DFT results

We ran GFN1-xTB (tight binding) on tetragonal beryllium telluride (#136) (uniaxially strained by -1% along [110]) and found that its total energy per atom referenced to zero strain is 0.780 meV/atom and its uniaxial stress σ (positive in tension) is -1.110 GPa. When amorphous SiO2/largely crystalline HfO2 with an oxide layer of 75% P and 25% Ti is calculated with r2SCAN with HSE06's opening (remark: a learned potential made the glass), the theoretical energy gap of the slab is 4.055 eV. We ran DFT (r2SCAN) on rhombohedral SrZrN2 (#166) and found that its theoretical energy band gap is 0.63 eV. When La2MgPdO6 (R-3) (at 300 K) is calculated with DFT (r2SCAN), the a-axis lattice thermal conductivity is 1.6 W/m·K, the κ_L along b is 1.6 W/m·K and the lattice thermal conductivity κ_l in the c direction is 1.9 W/m·K. We ran r2SCAN+rVV10 on BaAgSeBr (R-3m) and found that its average electron effective mass is 0.35 m0. We ran an independent-particle absorption spectrum with spin-orbit coupling (r2SCAN, with HSE06's shift) on tetragonal Cu2BeSiTe4 (#121) (gap: HSE06, wavelength: 589, thickness: 500) and found that its theoretical absorption onset relative to the band gap with spin–orbit coupling is 0.35 eV, its refractive index at 589 nm including spin-orbit coupling is 3.22 and its optical birefringence at λ = 589 nm with spin-orbit interaction is 0.444. We ran r2SCAN+U on A-site-ordered perovskite YbCu3Mn4O12 and found that its abs(m_spin) on Yb (SOC) is 0.70 Bohr magnetons, its abs(m_spin) on Cu (SOC) is 0.67 Bohr magnetons, its abs(m_spin) on Mn (SOC) is 2.85 Bohr magnetons and its net spin moment with SOC is 11.09 μB per formula unit. When triclinic C4H6N4O3Se2 (#2) (at p = 1 GPa) is calculated with rVV10, the average electron effective mass is 2.25 m0. We ran DFT-PBEsol on rhombohedral ordered Cd0.2Hg0.4Zn0.4S (#160) and found that its average electron effective mass is 0.06 m0. When rhombohedral NiCo3As3S5 (#146) is calculated with DFT (r2SCAN), the occupation n_3d per Ni atom is 8.7, the DOS-weighted average of E − E_F over occupied Ni 3d states is -2.87 eV, the occupation n_3d per Co atom is 7.8, the DOS-weighted average of E − E_F over occupied Co 3d states is -2.19 eV, the occupation n_4s per As atom is 1.7 and the DOS-weighted average of E − E_F over occupied As 4s states is -11.25 eV. When W6Fe7 μ phase is calculated with DFT (r2SCAN), the total magnetic moment per atom is 1.15 μB per atom. When monoclinic Tl3Ba2USe6 (#12) is calculated with r2SCAN+rVV10, the abs(m_spin) on U (SOC) is 1.24 Bohr magnetons. When tetragonal MgGaAlO4 (#91) is calculated with DFT (r2SCAN), the effective mass of conduction electrons within the a–b plane is 0.36 m0 and the electron effective mass along [001] is 0.37 m0. We ran DFT (r2SCAN) on hexagonal Ti6ZnBi (#187) and found that its abs(m_spin) on Ti (SOC) is 0.56 Bohr magnetons and its net spin moment with SOC is 0.41 μB per formula unit. When tetragonal AgAlSnS4 (#82) (ε_biax = +0.8% in the (001) plane) is calculated with DFT (r2SCAN), the (001) out-of-plane strain is -1.047 %. We ran DFT-PBEsol on CsAgBr2Cl (I4/mmm) and found that its refractive index at 589 nm is 1.022, its extinction coefficient at 589 nm is 1.057, its refractive index at 193 nm is 2.119, its extinction coefficient at 193 nm is 0.618 and its frequency of the lowest Γ-point optical mode (negative values denote imaginary frequencies) is 22.37 cm^-1. When monoclinic Bi4V2O11 (#14) is calculated with hybrid DFT (HSE06), the theoretical energy band gap is 3.55 eV. We ran r2SCAN+D3(BJ) on monoclinic WMo2Se3Te3 (#8) (remark: doubtful) and found that its average electron effective mass is 0.56 m0. We ran hybrid DFT (HSE06) on rhombohedral perovskite potassium niobium oxide and found that its theoretical lowest direct bandgap is 4.62 eV. When hexagonal Ta2PdAl3 (#194) is calculated with DFT (r2SCAN), the bulk modulus B_0 is 181 GPa. When amorphous Si23Ca18.1O48.3N10.6 is calculated with r2SCAN+rVV10 (remark: a learned potential made the glass), the density d is 2.85 g/cm^3. When monoclinic K2PbCd2Te4 (#12) is calculated with r2SCAN + SOC, the E_g (r2SCAN+SOC) is 1.27 eV. When orthorhombic Fe3Pt4Zn (#47) is calculated with DFT (r2SCAN), the plasma frequency is 3.13 eV, the Fermi-surface rms average of v_F is 3.33 ×10⁵ m/s, the ρλ is 17.6 ×10⁻¹⁶ Ω m², the minimum plasma frequency is 2.46 eV, the ω_p,max is 4.12 eV and the ρλ along the most favorable axis is 10.7 ×10⁻¹⁶ Ω m². When monoclinic ordered YAgTe1.5Se0.5 (#8) is calculated with r2SCAN+rVV10, the energy above hull (E_hull) is 26 meV/atom, the cohesion energy is 4.32 eV per atom, the ρ_calc is 6.35 g/cm^3 and the formation energy E_f calculated with spin–orbit coupling (SOC) is -1.156 eV per atom.